Ta3HfW2 in P4/mmm was studied in r2SCAN+SOC, where its D(E) averaged from about 0.2 eV below to about 0.2 eV above E_F equals 0.985 states/eV per atom.
BiMnIn2S6 in P-1 was studied in DFT (r2SCAN), where its single-crystal elastic constant C11 equals 107 GPa, its single-crystal elastic constant C12 equals 43.2 GPa, its single-crystal elastic constant C13 equals 39.5 GPa, its single-crystal elastic constant C22 equals 72.1 GPa, its single-crystal elastic constant C23 equals 47.5 GPa and its single-crystal elastic constant C33 equals 72.7 GPa.
Within DFT (r2SCAN), Ba3Ni2P4 in C2/m is found to have a ⟨q_Bader⟩(Ba) of 1.27 e, a ⟨q_Bader⟩(Ni) of 0.02 e and a ⟨q_Bader⟩(P) of -0.96 e.
Co6Al5Si in Cmmm was studied in DFT (r2SCAN), where its root mean square displacement (RMSD) of Si along the crystallographic a axis at 298 K equals 0.065 Å, its rms displacement u_rms of Si along [010] at T = 298 K equals 0.063 Å and its Si c-axis RMS displacement at 298 K equals 0.062 Å.
CsMg2Cd2As3 in P-4m2 was studied in DFT-PBEsol, where its formation enthalpy equals -0.46 eV/atom.
Within DFT (r2SCAN), GdSc3(BO3)4 in R32 is found to have a gadolinium site moment of 6.90 Bohr magnetons.
La2FeAgC in P4/mmm was studied in DFT (r2SCAN), where its real dielectric function ε_1(633 nm) equals 2.1 and its ε″(633 nm) equals 16.
Within DFT (r2SCAN), HfW2Mn9 in R-3m (remark: metallic, and in good metals electrons carry most of the heat) is found to have a Pugh's ratio B/G of 1.15, a speed of sound (longitudinal) of 4.64 km s⁻¹, a shear wave velocity of 2.94 km s⁻¹, an average elastic wave velocity v_m of 3.24 km s⁻¹, a Debye characteristic temperature of 402 K and a minimum lattice thermal conductivity κ_min of 1.0 W/m-K.
A silver self-interstitial in AgVO3·H2O in Pnma (in the growth that favours it most) was studied in r2SCAN+rVV10 with HSE06 band edges (remark: further charges may be stable), where its charge-state +1 formation energy (E_F at the VB maximum) equals -1.32 eV.
Ta6PtAl in Pm-3 was studied in DFT (r2SCAN), where its NN Ta–Ta separation equals 2.57 Å, its shortest Ta–Al bond length equals 2.89 Å and its shortest Ta–Pt bond length equals 2.89 Å.
Within DFT (r2SCAN), Y3Mg3Ag2Zn in P-62m is found to have an unscreened intraband plasma energy of 3.69 eV, a lowest principal unscreened plasma frequency of 2.95 eV, a lowest plasmon energy ħω_pl of 11.48 eV, a −ε′/ε″ (633 nm) of 0.69, an α_s (opaque sample) of 33 % and a T_vis of a 10 nm film of 30 %.
Within r2SCAN+rVV10, LaScSb in I4/mmm is found to have a ρλ product along the least favorable axis of 66.0 ×10⁻¹⁶ Ω m² and a spin polarization of the current of 44 %.